Computed values

## ZnAu2SiSeTe3 (P1)
vdW-DF-cx results
computed band-gap energy: 0.65 eV

## K2PaMoO6 (I4/mmm)
r²SCAN results
Neel temperature: 56 K
mean-field estimate of the ordering temperature: 129 K
Curie–Weiss temperature: -112 K

## NaNiS2O8 (C2/m)
r2SCAN+U results
mean atomic volume: 12.0 Å³/atom

## GaAuBaSe3 (Fdd2)
r2SCAN+rVV10 results
net magnetization: 0.00 μB/atom

## Pt4Ti2ZrSb4 (I-42m)
r2SCAN with spin–orbit coupling results
remark: The undoped crystal's own electrons and holes change the coefficient by 10 μV/K or more up to 10¹⁹ per cm³ at 900 K, and the second set's often at heavier doping and lower temperature too. Those values hang on the gap, and on giving electrons and holes the same relaxation time. HSE06 gives these bands a gap of 1.40 eV
ratio of electrical conductivity to relaxation time at 600 K without doping: 0.00095 ×10¹⁸ per Ω m s
ratio of electrical conductivity to relaxation time at 900 K without doping: 0.035 ×10¹⁸ per Ω m s

## HfCuRbS3 (Cmcm)
r²SCAN results
mean atomic volume: 22.4 Å³/atom

## Mg5Te4S (I-4m2), temp. 300 K
r2SCAN+rVV10 results
cubic anharmonic force as a percentage of the harmonic force at classical thermal displacements: 22
% of heat-carrying phonon scattering from 4ph processes: 16
percentage contribution of tunneling to thermal conductivity: 1

## Na3Y2InO6 (C2/m)
r²SCAN results
mean atomic volume: 13.3 Å³/atom

## B11 TiAg (P4/nmm), (001) surface
r²SCAN results
work function Φ: 3.62 eV

## CaKBO3 (C2/m)
r2SCAN with spin–orbit coupling results
valence-band spin-splitting energy: 0.00 meV
VB spin-splitting coefficient α: 0.00 eV Å
conduction-band spin splitting Δc: 0.00 meV
conduction-band spin-splitting coefficient α: 0.00 eV Å

## cubic calcium oxide (100)/rhombohedral yttrium oxyfluoride (0001) junction
r2SCAN+rVV10 with HSE06 band edges results
valence band discontinuity ΔEv (positive if higher in the film): 1.77 eV
conduction band discontinuity ΔEc (positive if higher in the film): 0.421 eV

## SnGeS2 (Pmn2_1)
r2SCAN+rVV10 results
mean atomic volume: 22.7 Å³/atom

## MgSr2BaSi2O8 (P-3m1)
the Bethe-Salpeter equation for an X-ray absorption spectrum (on r2SCAN's bands) results
remark: at one of O's 2 sites
X-ray absorption cross section at the first maximum of the oxygen K edge from the Bethe–Salpeter equation: 2.12 Mb

## GaIn3Se3S (Cm), +1.5% [001] uniaxial strain
HSE06+D3(BJ) results
remark: without LO-TO splitting
maximum zone-center phonon frequency (no LO-TO splitting): 297 cm⁻¹

## Sc2CuSe (Cmcm), (001) surface, 11.6 Å film
PBEsol results
computed band-gap energy: 0.00 eV

## Ga5AuSc6 (Cmmm)
r²SCAN results
remark: metallic, and in good metals electrons carry most of the heat
B/G: 2.70
longitudinal sound velocity vL: 4.71 km s⁻¹
vt: 2.34 km s⁻¹
mean acoustic wave velocity: 2.63 km s⁻¹
ΘD: 294 K
glass limit of κ_lat: 0.74 W/mK

## Mo3InLiO8 (P3m1)
r2SCAN+U results
hole effective mass mh* in the (001) plane: 5.0 mₑ
hole effective mass along the c axis: 3.9 mₑ

## Mg2LaLi (F-43m)
anisotropic Eliashberg theory in PBEsol results
superconducting critical temperature Tc (anisotropic Migdal–Eliashberg): 0.0 K

## RhTlCsCl6 (P312)
r2SCAN+rVV10 results
electron band mass: 34.00 mₑ

## LuScCu2O2Se2 (P4mm)
PBEsol results
a-axis lattice constant: 3.716 Å
c-axis length: 8.598 Å

## ZnAg8Au2 (110) (C2/m), 7.8 Å thin film
r²SCAN results
surface energy per unit area: 1.09 J/m²

## TaMo7F48 (Immm)
HSE06+D3 results
remark: the magnetic order is undecided
maximum on-site magnetic moment: 0.26 μ_B
saturation magnetization: 0.01 T

## cubic silicon(100) covered by cubic lithium chloride (100), lattice match 2
r2SCAN+rVV10 results
work of interfacial separation: 0.300 J/m²
shortest nearest-neighbour distance across the interface: 2.23 Å
interface dipole: -0.847 eV

## ZnLiNaS2 (P3m1)
BEEF-vdW results
mean atomic volume: 18.7 Å³/atom

## Ni5GaTe2 (I4/mmm)
r²SCAN results
mean atomic volume: 16.8 Å³/atom

## Sn2SbSe (P4mm)
r2SCAN+rVV10 results
free-carrier plasma energy without interband screening: 5.07 eV
lowest principal unscreened plasma frequency: 3.57 eV
energy of the lowest-lying plasmon: 15.08 eV
localised surface plasmon Q factor (−ε1/ε2) for 633 nm light: 0.46
percentage of solar radiation absorbed by an opaque slab: 35 %
daylight transmission at 10 nm thickness: 16 %

## Sr2TlNaI6 (R3)
r2SCAN+rVV10 results
ΔE_hull: 48 meV atom⁻¹
cohesion energy: 3.18 eV atom⁻¹
density: 4.39 g/cm³
formation enthalpy with spin-orbit coupling: -1.536 eV atom⁻¹

## ZrCaO (R3m)
r²SCAN results
mean atomic volume: 17.6 Å³/atom

## Y4AsTeSe2 (P2/m)
r2SCAN+rVV10 results
ρλ along the worst axis: 30.0 ×10⁻¹⁶ Ω m²

## C4H6 (C2/m), -0.75% isotropic strain within the (001) plane
SCC-DFTB+LJ (tight binding) results
remark: doubtful
electron band mass: 3.71 mₑ

## Sc4Te4Se (101) (C2/m), top layer Sc4Te4Se, then Sc4Te4Se
r2SCAN+rVV10 results
work function Φ: 3.94 eV

## NiAs-type SnIr (P6_3/mmc)
PET-OMAD-S (machine-learned potential) results
enthalpy of formation: -0.22 eV atom⁻¹